DFT results

Ag2BeSiTe4 (#82) (temperature: 300) was studied in derived from AMSET without the carriers' screening of phonons (r2SCAN's bands fitted to HSE06's, with spin-orbit coupling), and from the phonons' Boltzmann equation (r2SCAN), where its peak n-type ZT at 600 K with the lattice thermal conductivity scaled from 300 K equals 0.72.

Within DFT-r2SCAN, La4IrGa3 (#25) is found to have an average atomic basin volume of lanthanum from Bader analysis of 25.5 Å^3, an average atomic basin volume of iridium from Bader analysis of 30.5 Å^3 and an average atomic basin volume of gallium from Bader analysis of 27.3 Å^3.

Within DFT-r2SCAN, SmLuSi (#139) (remark: doubtful: it includes the strain energy of another functional's geometry) is found to have a formation enthalpy of -0.58 eV atom⁻¹.

AgIn (#59) was studied in DFT-r2SCAN, where its average Bader charge of Ag equals -0.20 e and its average Bader charge of In equals 0.20 e.

Within DFT-PBEsol, ScAgCuIn (#216) is found to have a formation enthalpy of -0.33 eV atom⁻¹.

Within r2SCAN+U+rVV10, NaCdVCl6 (#163) is found to have an energy separation to the next valence band of the same spin of 0.00 eV.

LaPtGe2 (#63) was studied in PBEsol+SOC, where its superconducting energy gap equals 0.13 meV, its London magnetic penetration depth equals 61 nm, its SC coherence length (ξ) equals 630 nm, its renormalized Sommerfeld coefficient γ0(1 + λep) equals 5.1 mJ/(K² mol of formula units), its D(EF) including both spins equals 0.36 per eV per atom and its unscreened plasma energy ħω_pl equals 4.0 eV.

Within DFT-PBEsol, oxygen substituting for fluorine (2-fold site) in AgBF5 (#85) (dopant: O, 2.5%) is found to have a mean density of states in a window of roughly ±0.4 eV centred on EF of 0.236 states/eV per atom.

Ba2Pd6SnAs (#166) was studied in DFT-r2SCAN, where its principal EFG component Vzz at the Ba site equals -3.43 ×10²¹ V/m², its barium electric field gradient (EFG) asymmetry parameter equals 0.00, its Ba quadrupolar coupling constant CQ (absolute value) equals 19.6 MHz, its max. NQR freq. (Ba) equals 9.78 MHz, its principal EFG component Vzz at the Sn site equals -22.6 ×10²¹ V/m² and its tin electric field gradient (EFG) asymmetry parameter equals 0.00.

Within r2SCAN+U, CoPt3O6 (#65) (evaluated at temperature T = 600 K) is found to have a phonon frequency at which cumulative κ_lat reaches 50% of the total of 75 1/cm and a phonon frequency at which cumulative κ_lat reaches 90% of the total of 206 1/cm.

Within DFT-HSE06, Mg2In3VS8 (#166) is found to have a calculated direct band gap of 2.06 eV.

Within r2SCAN+rVV10, Cs4AgIBr2 (#10) is found to have an average atomic basin volume of cesium from Bader analysis of 42.5 Å^3, an average atomic basin volume of silver from Bader analysis of 57.6 Å^3, an average atomic basin volume of iodine from Bader analysis of 63.0 Å^3 and an average atomic basin volume of bromine from Bader analysis of 49.5 Å^3.

Ca3MnAl3Si2 (#189) was studied in DFT-r2SCAN, where its principal EFG component Vzz at the Ca site equals 1.21 ×10²¹ V/m², its calcium electric field gradient (EFG) asymmetry parameter equals 0.49, its Ca quadrupolar coupling constant CQ (absolute value) equals 1.19 MHz, its max. NQR freq. (Ca) equals 0.250 MHz, its principal EFG component Vzz at the Mn site equals -3.35 ×10²¹ V/m² and its manganese electric field gradient (EFG) asymmetry parameter equals 0.00.

Ba2MgOsO6 (Fm-3m) was studied in DFT-r2SCAN, where its magnetic moment per atom equals 0.20 μ_B/atom.

A selenium-on-arsenic antisite defect in monoclinic arsenic triselenide (#14) (crystallographic site 4e, x/a = 0.37, y/b = 0.2, z/c = 0.76) was studied in r2SCAN+rVV10 with HSE06 band edges, where its no-phonon line energy for electron trapping by the defect in charge state 0 equals 1.06 eV, its reorganization energy for electron capture by the q = 0 defect equals 0.44 eV, its mean energy of the phonons coupled to electron capture by a center of charge 0 equals 19 meV, its lower bound on the Huang–Rhys factor S for electron capture in charge state 0 equals 23.1, its classical barrier for electron capture by multiphonon emission at a center of charge 0 equals 0.22 eV and its vertical emission energy for radiative electron capture by the 0 state equals 0.63 eV.

Sr2ScRhO5 (#36) was studied in DFT-HSE06, where its calculated direct band gap equals 2.97 eV and its calculated band-gap energy (incl. SOC) equals 2.90 eV.